compound	space group	functional	remark	result
LiRhS6Zr2	R-3	DFT-r2SCAN	-	cell volume V (hexagonal axes) 621.3 Å³; number of formula units Z 3
Ba3Al3Ge2SbO14	P321	DFT-PBEsol	-	unit cell volume 323.4 Å³; number of formula units Z 1
Cs2MgMnF6	P4/mmm	DFT-HSE06	-	cell volume V 156.5 Å³; number of formula units Z 1
SnIrS4	Pbcm	DFT-r2SCAN	-	cell volume (48 atoms) 1058 Å³
GdCoC2	Cc	DFT-HSE06	-	conventional cell volume (Z = 4) 195.0 Å³
Ag2CdSiSe4	I-42m	PET-OMAD-S (machine-learned potential)	-	unit cell volume 399.2 Å³; number of atoms in the cell 16
rhombohedral FeLaO3	R-3c	DFT-HSE06	-	volume of the conventional unit cell (hexagonal axes, Z = 6) 361.8 Å³
CuRhSe4	P21/c	DFT-r2SCAN	-	volume of the conventional unit cell 226.0 Å³; number of atoms in the cell 12
Al4BaGe4Zr	P2/m	DFT-PBE	-	unit cell volume (Z = 1) 221.5 Å³; volume per atom 22.15 Å³
CdIMnP	Cm	DFT-PBEsol	-	unit cell volume (Z = 2) 189.6 Å³
FOSb	P41	r²SCAN+rVV10	-	cell volume V 201.8 Å³; number of formula units Z 4
BaHf2O6Sn	Pmm2	CHGNet 0.3.0 (machine-learned potential)	-	unit cell volume (10 atoms) 147.3 Å³; volume per atom 14.73 Å³
hexagonal Laves phase LuRe2	-	DFT-r2SCAN	-	unit-cell volume (Z = 4) 215.2 Å³
Hg2Mg2Te7Zn3	R3m	DFT-r2SCAN	-	unit-cell volume (hexagonal axes, Z = 3) 1343 Å³
Na2Zn2CS	P4mm	DFT-PBEsol	-	unit cell volume 98.47 Å³; number of atoms in the cell 6; volume per atom 16.41 Å³
GeSi	I-4m2	GFN1-xTB (tight binding)	doubtful: it relaxed to a cell whose proportions differ from the given one's by over 8%	volume of the conventional unit cell 71.58 Å³; number of atoms in the cell 4
AlHO2	Pmn21	DFT-PBEsol	-	cell volume 55.74 Å³; number of atoms in the cell 8
schuetteite (Hg3O6S)	P3121	r²SCAN+D3(BJ)	-	unit cell volume (Z = 3) 436.5 Å³; volume per atom 14.55 Å³
spinel GeMg2O4	-	PET-OMAD-S (machine-learned potential)	-	unit cell volume (56 atoms) 565.7 Å³
MoZrS4	Cmmm	DFT-PBE	-	unit cell volume (12 atoms) 252.8 Å³
BaHIO	P63mc	MS-B86bl	-	conventional cell volume 222.7 Å³; number of atoms in the cell 8
cubic Al3Ti	-	EAM (force field)	-	cell volume V 66.45 Å³; number of formula units Z 1
Mg2Pb5Se2Te5	R3m	DFT-r2SCAN	-	unit cell volume (hexagonal axes) 1671 Å³; number of formula units Z 3
AgInO6Si2	C2/c	DFT-r2SCAN	-	unit cell volume (40 atoms) 478.0 Å³
Ge7Si3	R3m	AM05	-	unit cell volume (hexagonal axes) 665.1 Å³; number of formula units Z 3; volume per atom 22.17 Å³
Al4Co3Cu	P3m1	r²SCAN+rVV10	-	volume of the conventional unit cell (8 atoms) 103.2 Å³
Fe4Os3RuSn4Zr4	P-43m	DFT-HSE06	-	unit cell volume 253.5 Å³; number of atoms in the cell 16; volume per atom 15.84 Å³
Co4Ge4Hf3	Immm	DFT-PBEsol	-	unit cell volume (22 atoms) 316.2 Å³
CuMnZr2	Immm	SG4	-	volume of the unit cell 518.3 Å³; number of formula units Z 8
As3I4PTe4	P3m1	r²SCAN+D3(BJ)	-	unit cell volume (12 atoms) 376.8 Å³
α-MnO4S	-	r²SCAN+U	-	cell volume 291.4 Å³; number of atoms in the cell 24; volume per atom 12.14 Å³
S7SeW4	Pm	PBE+D3(BJ)	-	unit cell volume 212.7 Å³; number of formula units Z 1